## YCo<sub>3</sub>P<sub>2</sub> in No. 59
r2SCAN results
electrons per atom (filled shells, Y 4d): 2.4
band centre from the Fermi level (filled shells, Y 4d): -3.38 eV
electrons per atom (filled shells, Co 3d): 7.9
band centre from the Fermi level (filled shells, Co 3d): -2.16 eV
electrons per atom (filled shells, P 3p): 3.7
band centre from the Fermi level (filled shells, P 3p): -5.11 eV

## ThB<sub>2</sub>O<sub>5</sub> in No. 15
r2SCAN results
electrons per atom (filled shells, O 2p): 4.8
band centre from the valence band top (filled shells, O 2p): -2.61 eV

## Pt<sub>2</sub>Ag<sub>5</sub>Au<sub>4</sub> in No. 10
r2SCAN results
electrons per atom (filled shells, Pt 5d): 9.2
band centre from the Fermi level (filled shells, Pt 5d): -2.65 eV
electrons per atom (filled shells, Ag 4d): 9.9
band centre from the Fermi level (filled shells, Ag 4d): -4.52 eV
electrons per atom (filled shells, Au 5d): 9.8
band centre from the Fermi level (filled shells, Au 5d): -4.29 eV

## C8H15ClN2O in P-1
r2SCAN+rVV10 results
electrons per atom (filled shells, C 2p): 2.8
band centre from the valence band top (filled shells, C 2p): -5.40 eV
electrons per atom (filled shells, H 1s): 0.7
band centre from the valence band top (filled shells, H 1s): -5.39 eV
electrons per atom (filled shells, O 2p): 4.3
band centre from the valence band top (filled shells, O 2p): -3.56 eV

## YIn<sub>3</sub>Te<sub>4</sub> in No. 166
r2SCAN+rVV10 results
electrons per atom (filled shells, Te 5p): 4.4
band centre from the Fermi level (filled shells, Te 5p): -2.99 eV

## La<sub>2</sub>Rh<sub>2</sub>In in No. 71
r2SCAN results
electrons per atom (filled shells, In 5s): 1.1
band centre from the Fermi level (filled shells, In 5s): -6.03 eV
electrons per atom (filled shells, In 5p): 2.0
band centre from the Fermi level (filled shells, In 5p): -2.27 eV

## CoFeAlSe<sub>4</sub> in No. 91
r2SCAN results
electrons per atom (filled shells, Co 3d): 7.7
band centre from the valence band top (filled shells, Co 3d): -1.75 eV
electrons per atom (filled shells, Fe 3d): 6.4
band centre from the valence band top (filled shells, Fe 3d): -3.18 eV
electrons per atom (filled shells, Al 3p): 1.8
electrons per atom (filled shells, Se 4p): 4.6

## C<sub>10</sub>H<sub>22</sub>N<sub>4</sub>S<sub>2</sub> in No. 14
r2SCAN+rVV10 results
electrons per atom (filled shells, S 3p): 4.4
band centre from the valence band top (filled shells, S 3p): -1.51 eV

## CdSnTeO<sub>6</sub> in No. 150
r2SCAN results
electrons per atom (filled shells, Te 5s): 0.7
band centre from the valence band top (filled shells, Te 5s): -9.48 eV
electrons per atom (filled shells, Te 5p): 1.2
band centre from the valence band top (filled shells, Te 5p): -5.15 eV
electrons per atom (filled shells, O 2p): 5.1
band centre from the valence band top (filled shells, O 2p): -2.35 eV

## Ni3IrCu2 in Fddd
r2SCAN results
electrons per atom (filled shells, Ni 3d): 8.8
band centre from the Fermi level (filled shells, Ni 3d): -2.05 eV
electrons per atom (filled shells, Ir 5d): 8.1
band centre from the Fermi level (filled shells, Ir 5d): -3.47 eV
electrons per atom (filled shells, Cu 3d): 9.7
band centre from the Fermi level (filled shells, Cu 3d): -3.03 eV

## CsPuSiS<sub>4</sub> in No. 2
r2SCAN+rVV10 results
electrons per atom (filled shells, S 3p): 4.7
band centre from the valence band top (filled shells, S 3p): -2.88 eV

## V<sub>4</sub>Al<sub>41</sub> in No. 216
r2SCAN results
electrons per atom (filled shells, V 3d): 4.3
band centre from the Fermi level (filled shells, V 3d): -1.98 eV
electrons per atom (filled shells, Al 3p): 2.1
band centre from the Fermi level (filled shells, Al 3p): -4.26 eV

## Y2MgCu3Ge4 in P-4m2
r2SCAN results
electrons per atom (filled shells, Y 4d): 2.1
band centre from the Fermi level (filled shells, Y 4d): -2.80 eV
electrons per atom (filled shells, Cu 3d): 9.7
band centre from the Fermi level (filled shells, Cu 3d): -3.66 eV
electrons per atom (filled shells, Ge 4s): 1.5
band centre from the Fermi level (filled shells, Ge 4s): -8.90 eV

## C4H3FN2O2 in P21/c
r2SCAN+rVV10 results
electrons per atom (filled shells, C 2p): 2.1
band centre from the valence band top (filled shells, C 2p): -5.99 eV
electrons per atom (filled shells, H 1s): 0.5
band centre from the valence band top (filled shells, H 1s): -7.24 eV
electrons per atom (filled shells, O 2p): 4.7
band centre from the valence band top (filled shells, O 2p): -3.17 eV

## Ni2TiIn in P4/mmm
r2SCAN results
electrons per atom (filled shells, In 5p): 2.5
band centre from the Fermi level (filled shells, In 5p): -3.72 eV

## Mn<sub>2</sub>N in No. 12
r2SCAN results
electrons per atom (filled shells, Mn 3d): 5.4
band centre from the Fermi level (filled shells, Mn 3d): -3.19 eV
electrons per atom (filled shells, N 2p): 4.4
band centre from the Fermi level (filled shells, N 2p): -5.29 eV

## Mn<sub>2</sub>AlC in No. 160
r2SCAN results
electrons per atom (filled shells, Mn 3d): 5.7
band centre from the Fermi level (filled shells, Mn 3d): -2.74 eV
electrons per atom (filled shells, Al 3p): 2.4
band centre from the Fermi level (filled shells, Al 3p): -3.88 eV
electrons per atom (filled shells, C 2p): 3.4
band centre from the Fermi level (filled shells, C 2p): -5.29 eV

## C7H5FO3 in P21/c
r2SCAN+rVV10 results
electrons per atom (filled shells, C 2p): 2.6
band centre from the valence band top (filled shells, C 2p): -5.18 eV
electrons per atom (filled shells, H 1s): 0.6
band centre from the valence band top (filled shells, H 1s): -6.46 eV
electrons per atom (filled shells, O 2p): 4.6
band centre from the valence band top (filled shells, O 2p): -4.67 eV

## Ba<sub>2</sub>EuO<sub>4</sub> in No. 139
r2SCAN results
electrons per atom (filled shells, Ba 5p): 5.9
band centre from the Fermi level (filled shells, Ba 5p): -11.39 eV
electrons per atom (filled shells, Eu 5d): 1.5
band centre from the Fermi level (filled shells, Eu 5d): -2.66 eV
electrons per atom (filled shells, Eu 4f): 6.2
band centre from the Fermi level (filled shells, Eu 4f): -1.08 eV

## C<sub>8</sub>H<sub>8</sub>N<sub>2</sub>OS in No. 2
r2SCAN+rVV10 results
electrons per atom (filled shells, N 2p): 3.3
band centre from the valence band top (filled shells, N 2p): -6.57 eV
electrons per atom (filled shells, S 3p): 4.4
band centre from the valence band top (filled shells, S 3p): -1.96 eV

## Ca<sub>2</sub>Pd<sub>3</sub>AuSb<sub>4</sub> in No. 115
r2SCAN results
electrons per atom (filled shells, Sb 5p): 3.7
band centre from the Fermi level (filled shells, Sb 5p): -3.50 eV

## Mg<sub>3</sub>Si<sub>2</sub>O<sub>5</sub>(OH)<sub>4</sub> in No. 185
r2SCAN+rVV10 results
electrons per atom (filled shells, H 1s): 0.3
band centre from the valence band top (filled shells, H 1s): -5.20 eV
electrons per atom (filled shells, Si 3p): 0.9
band centre from the valence band top (filled shells, Si 3p): -5.21 eV
electrons per atom (filled shells, O 2p): 5.3
band centre from the valence band top (filled shells, O 2p): -2.80 eV

## Nb<sub>3</sub>TeI<sub>4</sub>Cl<sub>3</sub> in No. 156
r2SCAN+rVV10 results
electrons per atom (filled shells, Nb 4d): 4.1
band centre from the valence band top (filled shells, Nb 4d): -2.29 eV
electrons per atom (filled shells, Te 5s): 1.8
band centre from the valence band top (filled shells, Te 5s): -10.68 eV
electrons per atom (filled shells, Te 5p): 4.1
band centre from the valence band top (filled shells, Te 5p): -2.25 eV

## CaRh<sub>2</sub>GaSn in No. 129
r2SCAN results
electrons per atom (filled shells, Sn 5s): 1.4
band centre from the Fermi level (filled shells, Sn 5s): -7.99 eV
electrons per atom (filled shells, Sn 5p): 2.7
band centre from the Fermi level (filled shells, Sn 5p): -3.52 eV